Simulation summary

Formula & Symmetry & Functional & Result \\
\hline
Y3Cu2Ga4 & C2/m & r2SCAN meta-GGA & average QTAIM atomic volume of Y 15.9 Å3; average QTAIM atomic volume of Cu 19.5 Å3; average QTAIM atomic volume of Ga 22.2 Å3 \\
VWMo & Amm2 & r2SCAN meta-GGA & average QTAIM atomic volume of V 10.7 Å3; average QTAIM atomic volume of W 17.9 Å3; average QTAIM atomic volume of Mo 16.1 Å3 \\